Y4GaSi3 (space group Pmm2) by r²SCAN → unit-cell volume 178.1 Å³, number of atoms in the cell 8, volume per atom 22.26 Å³
tetragonal InTe (space group I4/mcm) by PBE → volume of the unit cell (16 atoms) 533.8 Å³, volume per atom 33.37 Å³
AcCsS₂ (space group R-3m) by r2SCAN+D3(BJ)-ATM → unit cell volume (hexagonal axes) 414.7 Å³, number of atoms in the cell 12
NiAgAl2 (space group Fm-3m) by PET-OMat-S (machine-learned potential) → volume of the unit cell (Z = 4) 225.9 Å³, volume per atom 14.12 Å³